DFT results

Compound & Space group & System & Theory & Remark & Result \\
\hline
VCr$_{5}$Si$_{2}$ & #115 & - & DFT-r2SCAN & - & calculated electronic band gap 0.0 eV \\
a-Si$_{0.4286}$N$_{0.5714}$ & - & Ba-for-Si substitution & DFT-HSE06 & this method missed its lab check in oxides; a learned potential made the glass & standard deviation over sites of the vertical charge transition level above the VBM, charge -1 to -2 0.94 eV \\
clinopyroxene NaInGe$_{2}$O$_{6}$ & - & - & DFT-r2SCAN & - & modulus of elasticity in shear 42.9 GPa; Young's modulus 110 GPa; Poisson's ratio σ 0.29; crystal density 5.01 g/cm³; modulus of hydrostatic compression 80.9 GPa; elastic anisotropy index Aᵁ 0.79 \\
MgZrNi & #63 & - & DFT-r2SCAN & - & magnitude of the Zr quadrupole coupling constant 14.2 MHz; maximum zirconium nuclear quadrupole resonance (NQR) frequency 4.05 MHz; EFG V$_{zz}$ (Ni) 5.21 ×10²¹ V/m²; η$_{Q}$(Ni) 0.13; magnitude of the Ni quadrupole coupling constant 20.4 MHz; maximum nickel nuclear quadrupole resonance (NQR) frequency 10.2 MHz \\
Y$_{2}$Sc$_{3}$Rh$_{2}$(001) surface & #12 & terminated by half a layer of Sc over Y & DFT-r2SCAN & - & WF 3.2 eV \\
orthorhombic RbK2CaI5 & Immm & - & r2SCAN+rVV10 & - & hole effective mass along the b axis 0.48 m0; hole effective mass along the c axis 13 m0 \\
LaZn$_{2}$Al$_{2}$ & #139 & - & DFT-r2SCAN & - & Bader volume averaged over La sites 23.4 Å3; Bader volume averaged over Zn sites 21.8 Å3; Bader volume averaged over Al sites 16.8 Å3 \\
Ta$_{10}$Ga$_{6}$N & #162 & - & DFT-r2SCAN & - & Fermi-level DOS including spin-orbit effects 0.35 per eV per atom \\
Be$_{2}$WSiN$_{4}$ & #160 & - & DFT-HSE06 & - & calculated smallest valence-to-conduction band separation at the same k-point 2.94 eV; calculated band-gap energy (incl. SOC) 1.47 eV \\
CsHg$_{3}$Bi(111) surface & #63 & - & r2SCAN+rVV10 & - & WF 2.7 eV \\
defect chalcopyrite ZnIn$_{2}$Se$_{4}$ & - & temperature: 600 K & r2SCAN+rVV10 & - & median phonon MFP for thermal transport 32 nm; median v$_{g}$ of heat-carrying phonons 1.8 km/s; median τ of heat-carrying phonons 17 ps \\
ordered In$_{0.2}$Ga$_{0.2}$Al$_{0.6}$Sb & #44 & - & rVV10 & doubtful: it includes the strain energy of another functional's geometry & formation energy per atom -0.1 eV/atom \\
SrAu$_{5}$Sn$_{2}$ & #71 & - & DFT-r2SCAN & - & Re(ε) at 633 nm -8.1; imaginary part of the dielectric constant at a wavelength of 633 nm 20 \\
ordered Mg$_{0.25}$Cd$_{0.75}$Te(110) surface & #121 & terminated by Cd$_{2}$Te$_{2}$ over MgCdTe$_{2}$, from the bulk band edges & r2SCAN+rVV10 & - & surface ionisation energy 5.8 eV \\
WRu$_{3}$(010) surface & #59 & terminated by half a layer of Ru over WRu & DFT-r2SCAN & - & surface relaxation Δz of the outer Ru atoms (relative to the slab center, outward positive) -0.12 Å \\
CaY2IrO6 & P21/c & - & DFT-r2SCAN & - & calculated electronic band gap 0.3 eV \\